Task: estimate the r2SCAN result for tetragonal PdPtFeTa (space group #119).
Answer: unit cell volume 118.3 Å³, number of atoms in the cell 8 and volume per atom 14.79 Å³

Task: estimate the PET-MAD-S 1.6 (machine-learned potential) result for rhombohedral AuSbAsI (space group #160).
Answer: unit cell volume (hexagonal axes, 12 atoms) 342.8 Å³ and volume per atom 28.57 Å³

Q: What does PBEsol give for rhombohedral ZrHf3CN2 (space group #160)?
A: The unit cell volume (hexagonal axes) is 282.1 Å³ and the number of atoms in the cell is 21.

Task: estimate the MACE-MPA-0 (machine-learned potential) result for orthorhombic GaAuSc2Ge2 (space group #25).
Answer: unit cell volume 112.0 Å³ and number of atoms in the cell 6

Q: What does r2SCAN give for CaLa2Ni6 (space group P6/mmm)?
A: The unit cell volume is 167.8 Å³ and the number of atoms in the cell is 9.

Q: What does PBEsol give for Sr5MgIn4 (space group P4/mmm)?
A: The unit cell volume is 326.0 Å³ and the number of formula units Z is 1.

Task: estimate the r2SCAN result for Cu4ZrTe4 (space group P-43m).
Answer: unit cell volume (Z = 1) 224.5 Å³

Q: What does PBEsol give for TiPd5Si4 (space group P4/mmm)?
A: The unit cell volume (10 atoms) is 140.9 Å³ and the volume per atom is 14.09 Å³.

Task: estimate the PET-OMAD-S (machine-learned potential) result for orthorhombic NiGe (space group #59).
Answer: unit cell volume (4 atoms) 51.06 Å³ and volume per atom 12.77 Å³

Task: estimate the PBEsol result for Al2AsSb (space group P-4m2) (remark: doubtful).
Answer: unit cell volume 104.0 Å³ and number of atoms in the cell 4

Task: estimate the r2SCAN result for tetragonal IrRuBaB2 (space group #119).
Answer: unit cell volume (10 atoms) 180.1 Å³

Q: What does PET-MAD-S 1.6 (machine-learned potential) give for monoclinic AlAgTe2O8 (space group #13)?
A: The unit cell volume (24 atoms) is 279.8 Å³.

Task: estimate the r2SCAN+U result for orthorhombic Co2Ca3O5 (space group #38).
Answer: unit cell volume 261.6 Å³, number of formula units Z 2 and volume per atom 13.08 Å³

Task: estimate the PBEsol result for cubic YP (space group #216).
Answer: unit cell volume 241.0 Å³ and number of atoms in the cell 8

Q: What does r2SCAN give for Ge?
A: The unit cell volume is 183.1 Å³ and the number of atoms in the cell is 8.

Task: estimate the r2SCANh result for monoclinic W12RuMg11O48 (space group #5).
Answer: unit cell volume (144 atoms) 1562 Å³

Q: What does r2SCAN give for monoclinic InBiO3 (space group #15)?
A: The unit cell volume (Z = 8) is 586.0 Å³.

Q: What does PBEsol give for rhombohedral MnCdIn2Cl6 (space group #146)?
A: The unit cell volume (hexagonal axes) is 831.7 Å³, the number of formula units Z is 3 and the volume per atom is 27.72 Å³.

Task: estimate the MACE-MPA-0 (machine-learned potential) result for rhombohedral Fe2Mn3O5 (space group #166).
Answer: unit cell volume (hexagonal axes) 342.8 Å³, number of formula units Z 3 and volume per atom 11.43 Å³

Q: What does r2SCAN give for CaRu2Si2 (space group I4/mmm)?
A: The unit cell volume (Z = 2) is 168.6 Å³.

Task: estimate the PBE+D3(BJ) result for hexagonal ReSn3S8 (space group #187).
Answer: unit cell volume (12 atoms) 247.5 Å³

Task: estimate the PBEsol result for orthorhombic Sn2Ag5Zr (space group #25).
Answer: unit cell volume (8 atoms) 150.6 Å³ and volume per atom 18.83 Å³

Q: What does HISS give for Cu2CoCrO4 (space group C2/m)?
A: The unit cell volume is 164.3 Å³ and the number of formula units Z is 2.

Task: estimate the LDA result for Al2PAs (space group Pmn21).
Answer: unit cell volume 169.0 Å³ and number of formula units Z 2

Q: What does PBEsol give for monoclinic Ga5In2As2Sb5 (space group #8)?
A: The unit cell volume is 794.7 Å³ and the number of formula units Z is 2.

Q: What does PET-MAD-S 1.6+D3(BJ) (machine-learned potential) give for tetragonal AlGaZnS4 (space group #82)?
A: The unit cell volume (14 atoms) is 287.1 Å³.

Q: What does PET-MAD-S 1.6 (machine-learned potential) give for rhombohedral CdPb3Se2Te2 (space group #166)?
A: The unit cell volume (hexagonal axes, 24 atoms) is 727.9 Å³ and the volume per atom is 30.33 Å³.

Q: What does rVV10 give for monoclinic C8H10 (space group #14)?
A: The unit cell volume (72 atoms) is 610.0 Å³.

Task: estimate the MACE-MPA-0 (machine-learned potential) result for HfZrGe2O8 (space group Pmmm).
Answer: unit cell volume 138.3 Å³, number of formula units Z 1 and volume per atom 11.53 Å³

Task: estimate the MN15 result for tetragonal AlCd2AuSe4 (space group #121).
Answer: unit cell volume (16 atoms) 418.0 Å³ and volume per atom 26.13 Å³

Q: What does MACE-MPA-0 (machine-learned potential) give for cubic Mn2Cr (space group #227)?
A: The unit cell volume (24 atoms) is 283.0 Å³ and the volume per atom is 11.79 Å³.

Task: estimate the PBEsol result for rhombohedral AlYN2 (space group #166).
Answer: unit cell volume (hexagonal axes) 135.4 Å³ and number of atoms in the cell 12